First-principles data

Calculations on tetragonal CoRuCuAl2 (space group #99) (1/1 superlattice) with GGA-PBEsol yield a N(E) within ~0.4 eV of E_F of 0.789 states/eV per atom.
With r²SCAN, we obtain for orthorhombic SrCa2WN4 (space group #31) a maximum thickness-shear electromechanical coupling coefficient k² of 34.5 %, a maximum effective transverse piezoelectric coefficient e_31,f of 1.89 C/m² and a maximum thin-film energy harvesting figure of merit of 29.0 GPa.
With r²SCAN+U, we obtain for monoclinic V2MoO5 (space group #13) (remark: the magnetic order is undecided) a largest site-resolved magnetic moment of 1.68 μ_B, a saturation magnetization of 0.00 T and a magnetic energy difference ΔE = E_other − E_FM (lowest-energy other order) of -9 meV per magnetic atom.
With r²SCAN+rVV10, we obtain for KBCl4 (space group P21/m) an effective mass of electrons of 0.63 m_e.
Calculations on rhombohedral Pb2LaTaO6 (space group #148) with GGA-PBEsol yield a min. optical phonon freq. at Γ (imag. as negative) of 56.40 cm⁻¹.
With r²SCAN, we obtain for orthorhombic Ca2NiB10 (space group #55) a bare conduction-electron plasma energy E_p of 1.50 eV, a lowest unscreened intraband plasma energy over electric-field directions of 1.14 eV, a lowest plasmon frequency of 19.13 eV, a solar absorptance of an opaque sample of 59 %, a T_lum (film thickness 10 nm) of 28 % and a width of the hyperbolic frequency range of 0.12 eV.
With r²SCAN shifted to the HSE06 gap, we obtain for monoclinic ordered Ga0.125Al0.875N (space group #8) a n_b(589 nm) of 2.04, a n(589 nm, E ⊥ ab) of 2.04 and a n (E ∥ a, λ = 589 nm) of 2.08.
With r²SCAN shifted to the HSE06 gap, we obtain for YAl3C3 (space group P63/mmc) a refractive index at 589 nm (E ⊥ c) of 3.47 and a c-axis refractive index at 589 nm of 4.20.
With a dielectric-dependent hybrid + SOC, we obtain for the interface of β-Ga0.75Al1.25O3 with β-Ga2O3, strained to β-AlGaO3 (010) a conduction-band offset (β-Ga2O3 minus β-Ga0.75Al1.25O3) of -1.36 eV, a computed band gap E_g of β-Ga0.75Al1.25O3 of 6.67 eV and a computed band gap E_g of β-Ga2O3 of 5.23 eV.
With r²SCAN, we obtain for monoclinic Zn2TeO5 (space group #15) a pressure coefficient of the band gap dE_g/dP of 38.7 meV/GPa, a computed hydrostatic deformation potential of the gap (dE_g/dlnV) of -5.79 eV, a computed a_V (lowest direct gap) of -5.77 eV and a bulk modulus of elasticity of 150 GPa.
With r²SCAN+rVV10, we obtain for Fr2AmCl6 (space group I4/mmm) a distance to the convex hull of 0.0 meV/atom and a ρ_calc of 5.06 g/cm³.
With r²SCAN, we obtain for orthorhombic MnScInS4 (space group #74) (T = 600 K) a phonon frequency below which 50% of the heat is carried for a grain size of 100 nm of 50 cm⁻¹ and a phonon frequency below which 90% of the heat is carried for a grain size of 100 nm of 146 cm⁻¹.
With GGA-PBEsol, we obtain for monoclinic Ti2HfMoC4 (space group #12) ((001) biaxial strain, ε = +0.75%) a N(E) within ~0.2 eV of E_F of 0.329 states/eV per atom, an energy relative to the unstrained structure of 2.275 meV/atom and an average in-plane normal stress (+ tensile, − compressive) of 4.602 GPa.
Calculations on orthorhombic Sr2HgBi2 (space group #36) with r²SCAN+rVV10 yield a solar absorptance of an opaque sample of 57 %, a T_lum (film thickness 10 nm) of 23 %, a width of the hyperbolic frequency range of 0.00 eV and a mean imaginary part of the interband dielectric function from 800 to 2500 nm of 5.5.
With PET-OMat-S (machine-learned potential), we obtain for tetragonal ordered In0.1Ga0.1Al0.8N (space group #83) a v_t (polycrystal) of 5.849 km s⁻¹ and a Θ_D (elastic) of 922.1 K.
Calculations on tetragonal CH5B9Br5Cs (space group #129) with HSE yield an electronic dielectric constant of 2.93, a refraction index of 1.71, a birefringence of 0.008, an optical reflectivity at photon energies below E_g of 0.069 and an electronic polarizability α_e of 34.1 Å³ per formula unit.
With r²SCAN, we obtain for Na2Ti(PO4)2 (space group P-3) a computed VBM–CBM gap of 3.4 eV.
With GGA-PBEsol, we obtain for FeB-type HfSi (space group Pnma) a formation energy per atom of -0.9 eV/atom. Experimentally, HfSi (Pnma) has a formation enthalpy of -142 kJ/mol (298 K).
Calculations on a W-on-N antisite defect in monoclinic YWN3 (space group #11) (Wyckoff 2e, x = 0.07, y = 0.25, z = 0.65) with HSE (remark: further charges may be stable) yield a transition level ε(1+/2+) measured from the VBM of 1.98 eV, a transition level ε(1+/2+) measured down from the CBM of 0.41 eV, a transition level ε(0/1+) measured from the VBM of 2.36 eV and a transition level ε(0/1+) measured down from the CBM of 0.03 eV.
Calculations on Ge2As2Te5 (space group P-3m1) with GW (G0W0@HSE06) yield a computed VBM–CBM gap of 0.5 eV.
With r²SCAN+U, we obtain for SrMn2CrF8 (space group Cmmm) a magnetic moment of 0.0 μ_B/atom.
With r²SCAN, we obtain for triclinic CsCa(N3)3·H2O (space group #2) an elastic constant C24 of 0.4 GPa, an elastic constant C25 of 2.4 GPa, an elastic constant C26 of 1.6 GPa, an elastic constant C34 of -2.6 GPa, an elastic constant C35 of 1.6 GPa and an elastic constant C36 of 1.7 GPa.
Calculations on a Ni atom occupying a Cu lattice site in hexagonal Dy3CuGeSe7 (space group #173) with r²SCAN with HSE06 band edges (remark: 4f levels left out) yield a transition level ε(0/1+) measured from the VBM of 0.97 eV, a transition level ε(0/1+) measured down from the CBM of 1.07 eV, a transition level ε(1-/0) measured from the VBM of 1.41 eV and a transition level ε(1-/0) measured down from the CBM of 0.62 eV.
Calculations on orthorhombic BaBi2CuS4 (space group #63) with r²SCAN+rVV10 yield an interband ε_2 at 3 eV of 16 and an interband ε_2 at 5 eV of 7.2.
With AMSET without the carriers' screening of phonons (r²SCAN's bands fitted to HSE06's, with spin-orbit coupling), we obtain for tetragonal AgCuCdSiSe4 (space group #82) a hole mobility at 300 K (AMSET) of 39 cm²/Vs, a p-type PF_max (AMSET, 300 K) of 8.6 μW/(cm K²), a p-type Seebeck coefficient S (10¹⁹ cm⁻³, 300 K, AMSET) of 297 μV/K, a peak p-type ZT at 300 K with an assumed lattice thermal conductivity of 0.19, a μ_h (AMSET, 300 K, second-best axis) of 40 cm²/Vs and a polar optical phonon scattering rate of holes in the pure crystal at 300 K of 55.0 per ps.
With GGA-PBEsol, we obtain for cubic Cs3PoF (space group #221) a min. optical phonon freq. at Γ (imag. as negative) of 34.83 cm⁻¹, a mean electronic dielectric constant ε_∞ of 4.566, a long-wavelength refractive index n_∞ averaged over polarisation directions of 2.137 and a n_e − n_o of 0.000.
Calculations on a K atom occupying a Ba lattice site in tetragonal Ba4Sn3O10 (space group #139) (Wyckoff position 4e (0, 0, 0.3), at the chemical potential limit most favorable to the defect) with r²SCAN with HSE06 band edges yield a formation energy (charge +1, Fermi level at VBM) of 1.44 eV, a formation energy (charge 0, Fermi level at VBM) of 1.35 eV and a formation energy (charge -1, Fermi level at VBM) of 2.06 eV.
With r²SCAN, we obtain for Zr3Ru4Zn (space group R-3m) a shear modulus of 81.1 GPa, an E-modulus of 213 GPa, a Poisson ratio of 0.32, a ρ_calc of 9.48 g/cm³, a bulk modulus of elasticity of 193 GPa and a universal elastic anisotropy index of 0.03.
Calculations on δ-Pu (space group #225) with r²SCAN yield a R(450 nm) of 68 %, a R(550 nm) of 66 %, a R(633 nm) of 71 % and a R(650 nm) of 71 %.
Calculations on holes in TlAlO2 (space group Fd-3m) with r²SCAN + SOC yield a maximum S²σ/τ at 300 K of 36 ×10¹⁰ W/(m K² s), a maximum S²σ/τ at 600 K of 56 ×10¹⁰ W/(m K² s) and a maximum S²σ/τ at 900 K of 65 ×10¹⁰ W/(m K² s).
Calculations on triclinic C12H22B12Cl12N4 (space group #2) with HSE yield a computed VBM–CBM gap of 4.7 eV.
With r²SCAN, we obtain for In in dilute solid solution in C49 TiSi2 (space group #63) (remark: it replaces Si) a dissolution enthalpy under solute-saturated conditions of 1.15 eV and a volume change of 9.6 Å³ per solute atom.